Within r²SCAN, amorphous Al50Si50 oxynitride with 38% N (remark: a learned potential made the glass) is found to have a low-frequency dielectric constant of 7.491.
Within r²SCAN, amorphous Se-Ge-As (35 at.% Ge and 26 at.% As, balance Se) (remark: a learned potential made the glass) is found to have a low-frequency dielectric constant of 15.213.